{"formula": "tetragonal GdMnRuPb2", "sg": "I-4m2, No. 119", "xc": "DFT-PBEsol", "magnetic moment [μB/atom]": 0.76}
{"formula": "orthorhombic DyFeC2", "sg": "Amm2, No. 38", "xc": "DFT-r2SCAN", "remark": "4f moments left out", "largest atomic moment [μB]": 1.77, "magnetisation [T]": 0.00, "size of the spin polarisation at Fermi level [%]": 0.00, "lead of parallel spins over the best other order [meV per magnetic atom]": -20}
{"formula": "rhombohedral MgCdHg3Te5", "sg": "R3m, No. 160", "xc": "DFT-r2SCAN", "lowest optical phonon at the zone centre (negative if imaginary) [cm⁻¹]": 16.13}
{"formula": "orthorhombic Ba2OSe", "sg": "Pnma, No. 62", "xc": "r²SCAN+rVV10", "energy above hull [meV/atom]": 143, "cohesive energy [eV/atom]": 4.97, "density [g/cm³]": 4.83}
{"formula": "monoclinic NaFe2Mo2O8(OH)·H2O", "sg": "Cm, No. 8", "xc": "DFT-r2SCAN", "depth of absorption at 30.4 nm by TDDFT [nm]": 17.5, "depth of absorption at 58.4 nm by TDDFT [nm]": 9.9, "reflectance at 30.4 nm by TDDFT [%]": 0.55, "reflectance at 58.4 nm by TDDFT [%]": 5.9}
{"formula": "tetragonal Ag2CuSbS4", "sg": "I-42m, No. 121", "case": "free carriers (electrons)", "xc": "r²SCAN + SOC", "remark": "The undoped crystal's own electrons and holes change the coefficient by 10 μV/K or more up to 10¹⁸ per cm³ at 300 K, up to 10¹⁹ at 600 K and up to 10²⁰ at 900 K, and the second set's often at heavier doping and lower temperature too. Those values hang on the gap, and on giving electrons and holes the same relaxation time. r2SCAN usually makes a gap too narrow. HSE06 gives these bands a gap of 0.68 eV", "highest power factor over relaxation time (300 K) [×10¹⁰ W/(m K² s)]": 4.5, "highest power factor over relaxation time (600 K) [×10¹⁰ W/(m K² s)]": 14, "highest power factor over relaxation time (900 K) [×10¹⁰ W/(m K² s)]": 26}
{"formula": "hexagonal Zr5Al3N", "sg": "P63/mcm, No. 193", "xc": "DFT-r2SCAN", "computed band gap [eV]": 0.00}
{"formula": "BaRh2(SeO3)4", "sg": "P2/c", "xc": "DFT-r2SCAN", "bulk modulus [GPa]": 62}
{"formula": "trigonal InSb4Te7", "sg": "P-3m1, No. 164", "xc": "DFT-HSE06", "density of states within about 0.4 eV of the Fermi level [states/eV per atom]": 0.203}
{"formula": "cubic CaIn5O8", "sg": "F-43m, No. 216", "case": "neutral missing Ca atom, 56-atom simulation cell", "xc": "DFT-r2SCAN", "mean outward shift of the defect site's first shell of neighbours [Å]": 0.062, "largest shift of a host atom [Å]": 0.062}
{"formula": "wurtzite ZnTe", "xc": "r²SCAN+rVV10", "mean linear thermal expansion at 300 K [ppm/K]": 8.2, "mean linear thermal expansion from 300 to 1000 K [ppm/K]": 8.6, "fully quasi harmonic thermal expansion at 300 K [ppm/K]": 8.6, "mean Gruneisen parameter at 300 K": 0.89, "thermal pressure at 300 K [MPa/K]": 1.3, "zero point swelling [% of volume]": 0.36, "expt.": "ZnTe (F-43m): linear thermal expansion coefficient = 8.2 10⁻⁶/K (300 K); ZnTe (zincblende, F-43m): Grüneisen parameter = 0.07 (low-temperature limit, from thermal expansion)"}
{"formula": "RbBBr4", "sg": "Pmn21", "xc": "r²SCAN+rVV10 shifted to the HSE06 gap", "onset of direct absorption at 1 per μm [eV]": 6.24, "computed onset above band gap [eV]": 0.31, "onset of direct absorption at 10 per μm [eV]": 6.64, "direct absorption at 589 nm [per μm]": 0.00, "efficiency of an ideal solar cell 0.5 μm thick by direct absorption [%]": 0.0}
{"formula": "In3GaAs4", "sg": "Pmm2", "case": "neutral Ga vacancy, 32-atom cell, from the pure elements", "xc": "DFT-r2SCAN", "formation energy [eV]": 3.85}
{"formula": "paratellurite (TeO2)", "case": "600 K", "xc": "DFT-r2SCAN", "cubic forces at classical thermal displacements percent of harmonic": 22, "four phonon percent of heat carrying phonons scattering": 14, "tunnelling percent of conductivity": 28}
{"formula": "Zr2CBi", "sg": "R-3m", "xc": "DFT-r2SCAN", "interband ε2 (3 eV)": 9.5, "interband ε2 (5 eV)": 12}
{"formula": "ScI3", "sg": "R-3", "case": "(0001) surface", "xc": "r²SCAN+rVV10", "surface ionization energy [eV]": 6.48}
{"formula": "tetragonal BaSrCa2Bi2O", "sg": "I4mm, No. 107", "case": "fixed BaSrCa2Sb2O cell", "xc": "DFT-r2SCAN", "hole mass (harmonic mean over directions) [m_e]": 0.221}
{"formula": "tetragonal VCo3Al2", "sg": "P4/mmm, No. 123", "case": "uniaxial strain ∥ [001]: -1.2%", "xc": "PET-OMat-S (machine-learned potential)", "remark": "without LO-TO splitting", "highest zone-center phonon [cm-1]": 363}
{"formula": "hexagonal ScAl3", "sg": "P63/mmc, No. 194", "xc": "DFT-r2SCAN", "resistivity at 300 K [μΩ cm]": 11.0}
{"formula": "2H-AlN", "case": "+2.25% [0001]/[11-20] shear strain", "xc": "DFT-r2SCAN", "static dielectric constant": 8.2, "expt.": "unstrained AlN (wurtzite, P63mc): static permittivity = 9.14 (300 K, reflectivity)"}
{"formula": "glassy Ge7Se73Te20", "xc": "DFT-r2SCAN", "remark": "a learned potential made the glass", "static dielectric constant": 15.723}
{"formula": "Cs2Se", "sg": "Pnma", "xc": "r²SCAN+rVV10", "mean phonon frequency (Cs) [cm-1]": 54, "mean phonon frequency (Se) [cm-1]": 87}
{"formula": "LaCo2AlO5", "sg": "P-1", "xc": "r²SCAN+U", "volume [Å³/atom]": 10.6}
{"formula": "rhombohedral GeTe", "sg": "R3m, No. 160", "case": "(10-17) face", "xc": "r²SCAN+rVV10", "surface energy [J/m2]": 0.31}